DFT results

AgAuF6H (P1, #1); r2SCAN meta-GGA; density-of-states mass of conduction electrons 12 m0; effective density of states at the conduction band edge at 300 K 1.1e+21 cm⁻³; separation between the lowest conduction band and the next one of the same spin 1.45 eV; hole effective mass 7.6 m0; valence-band density-of-states effective mass 6.3 m0; 300 K effective density of valence-band states NV 4e+20 cm⁻³
AlCNb2 MAX phase (P6_3/mmc, #194); r2SCAN meta-GGA; elastic stiffness coefficient c11 328 GPa; elastic stiffness coefficient c13 124 GPa; elastic stiffness coefficient c33 312 GPa; elastic stiffness coefficient c66 111 GPa